Computed values

compound, space group, case, lab value, theory, remark, result
ordered ZrSi0.75Ge1.25, Cm, -, -, r2SCAN+SOC, -, electronic density of states near the Fermi level (within about 0.4 eV) 0.289 states/eV per atom; ΔH_mix relative to ZrSi2 (Cmcm) and ZrGe2 (Cmcm) 14.62 meV/atom
TaMoS3Se, Pmc2_1, -, -, MS0, -, electronic density of states near the Fermi level (within about 0.4 eV) 0.424 states/eV per atom
A15 Ta3Au, -, "Sb dopant on an Au site (Sb_{Au}), sublattice concentration 1/16", -, r2SCAN+SOC, -, electronic density of states near the Fermi level (within about 0.4 eV) 0.989 states/eV per atom
TaNb4Se2S2, C2/m, "neutral Ta-on-Se antisite, 27-atom cell", -, hybrid DFT (HSE06), -, electronic density of states near the Fermi level (within about 0.4 eV) 0.416 states/eV per atom
BaMgCu, P4/nmm, "neutral vacant Cu site (Vac_{Cu}), supercell of 24 atoms", -, HSEsol, -, electronic density of states near the Fermi level (within about 0.4 eV) 0.648 states/eV per atom
Sc2AuAg3, P4mm, "Zr dopant on a Sc site (Zr_{Sc}) (next to 9 Ag and 1 Au), sublattice concentration 1/8", -, HISS, -, electronic density of states near the Fermi level (within about 0.4 eV) 0.278 states/eV per atom
Ti2AlC MAX phase, P63/mmc, "O substituting for C, 1 in 8", -, HSE03, -, electronic density of states near the Fermi level (within about 0.4 eV) 0.321 states/eV per atom
Rh2Al5, P6_3/mmc, "Mg dopant on a Rh site (Mg_{Rh}) (12-fold site), sublattice concentration 1/8", -, hybrid DFT (HSE06), -, electronic density of states near the Fermi level (within about 0.4 eV) 0.207 states/eV per atom
MgPtSi, Pnma, -, -, DFT (PBEsol), -, electronic density of states near the Fermi level (within about 0.4 eV) 0.302 states/eV per atom
CsCl-type PdIn, -, "Fe dopant on a Pd site (Fe_{Pd}), 25% Fe-doped", -, DFT-LDA, -, electronic density of states near the Fermi level (within about 0.4 eV) 0.343 states/eV per atom; spin polarisation in the vicinity of the Fermi level 7.03 %; net magnetic moment of the simulation cell (spin only) 1.806 μ_B; maximum local spin moment 1.925 μ_B
RhNiAl2, P4/mmm, "Pt substituting for Rh (next to 8 Al and 6 Ni), 8.33% Pt", -, TASK, -, electronic density of states near the Fermi level (within about 0.4 eV) 0.448 states/eV per atom
Rh2Si, Pnma, -, -, AM05, -, electronic density of states near the Fermi level (within about 0.4 eV) 0.677 states/eV per atom
Sc2HfIn, P4/mmm, -, -, v2-sregTM, -, electronic density of states near the Fermi level (within about 0.4 eV) 0.969 states/eV per atom
Ga2Al2AsSb3, P3m1, "neutral Ga antisite on the Al site (Ga_{Al}) (site 2 of 2), supercell of 32 atoms", -, DFT (r2SCAN), -, electronic density of states near the Fermi level (within about 0.4 eV) 0.037 states/eV per atom
YbCr4Al8, I4/mmm, "Co dopant on a Cr site (Co_{Cr}), 12.5% Co-doped", -, vdW-DF2, doubtful; 4f moments left out, electronic density of states near the Fermi level (within about 0.4 eV) 0.755 states/eV per atom; spin polarisation in the vicinity of the Fermi level -2.11 %; net magnetic moment of the simulation cell (spin only) 3.975 μ_B; maximum local spin moment 1.266 μ_B
corundum-type vanadium(III) oxide, R-3c, -, ordered moment 1.2 μB (for V), DFT (PBEsol), -, electronic density of states near the Fermi level (within about 0.4 eV) 0.514 states/eV per atom; spin polarisation in the vicinity of the Fermi level 22.48 %; maximum local spin moment 0.868 μ_B
Ru12Al2In, I4/m, -, -, BLYP, "doubtful: the average over energy may be far from the value at the Fermi level itself, and can even change the other way", electronic density of states near the Fermi level (within about 0.4 eV) 1.174 states/eV per atom
Ti3TaCo4Al4, Pmm2, -, -, DFT-LDA, -, electronic density of states near the Fermi level (within about 0.4 eV) 1.028 states/eV per atom
Sc2Rh3Sn2, Cm, -, -, hybrid DFT (HSE06), -, electronic density of states near the Fermi level (within about 0.4 eV) 0.293 states/eV per atom
Ca4HfNb3N8, R-3m, "neutral C in an interstitial position (C_{i}), supercell of 32 atoms", -, optB88-vdW, -, electronic density of states near the Fermi level (within about 0.4 eV) 0.239 states/eV per atom
Mo3Mn3Ir3Si2Ge, Imm2, -, -, vdW-DF-C09, -, electronic density of states near the Fermi level (within about 0.4 eV) 0.400 states/eV per atom; spin polarisation in the vicinity of the Fermi level 30.74 %; maximum local spin moment 2.518 μ_B
CrAs3Se6S2, C2/m, -, -, mBEEF, -, electronic density of states near the Fermi level (within about 0.4 eV) 0.331 states/eV per atom; spin polarisation in the vicinity of the Fermi level 0.80 %; maximum local spin moment 2.776 μ_B
CoRhAg2Te8, C2/m, -, -, DFT (PBEsol), -, electronic density of states near the Fermi level (within about 0.4 eV) 0.470 states/eV per atom; polycrystalline shear modulus in the Voigt-Reuss-Hill approximation 25.27 GPa; polycrystalline Young's modulus (Hill) 63.38 GPa; highest Γ-point phonon frequency of the simulation cell 245.0 1/cm; ΔH_mix relative to RhAgTe4 (P2/m) and CoAgTe4 (P2/m) -0.068 meV/atom; VRH Poisson's ratio 0.254
Ba2Pd3As3, Immm, -, -, vdW-DF3-opt1, -, electronic density of states near the Fermi level (within about 0.4 eV) 0.392 states/eV per atom
VPd3Au12, P4/mmm, "neutral vanadium interstitial, supercell of 32 atoms", -, DFT (PBEsol), "doubtful: the average over energy may be far from the value at the Fermi level itself, and can even change the other way", electronic density of states near the Fermi level (within about 0.4 eV) 0.468 states/eV per atom
Pt7Ni4, P-1, -, -, DFT (PBEsol), "doubtful: the average over energy may be far from the value at the Fermi level itself, and can even change the other way", electronic density of states near the Fermi level (within about 0.4 eV) 1.488 states/eV per atom
Ta2TiN3, P-62c, -, -, hybrid DFT (HSE06), -, electronic density of states near the Fermi level (within about 0.4 eV) 0.190 states/eV per atom
NbMo3Se6Te2, P3m1, "neutral Se vacancy (site 3 of 6), 36-atom cell", -, DFT (r2SCAN), -, electronic density of states near the Fermi level (within about 0.4 eV) 0.313 states/eV per atom
RhAl2, P-62m, "Pd dopant on a Rh site (Pd_{Rh}) (site 1 of 2), 16.7% Pd-doped", -, r2SCAN+SOC, -, electronic density of states near the Fermi level (within about 0.4 eV) 0.266 states/eV per atom
YRuRh2C, Cmmm, "Co dopant on a Rh site (Co_{Rh}), sublattice concentration 1/12", -, DFT (PBEsol), -, electronic density of states near the Fermi level (within about 0.4 eV) 0.540 states/eV per atom; spin polarisation in the vicinity of the Fermi level -4.81 %; net magnetic moment of the simulation cell (spin only) 0.910 μ_B; maximum local spin moment 0.590 μ_B
Ti5Zn2Al, I4/mmm, "vanadium dopant on a Ti site (next to 4 Al and 8 Ti), sublattice concentration 1/20", -, DFT (r2SCAN), -, electronic density of states near the Fermi level (within about 0.4 eV) 0.969 states/eV per atom
CoCu7, P2/m, -, -, vdW-DF-cx, -, electronic density of states near the Fermi level (within about 0.4 eV) 0.569 states/eV per atom; spin polarisation in the vicinity of the Fermi level -43.56 %; maximum local spin moment 1.308 μ_B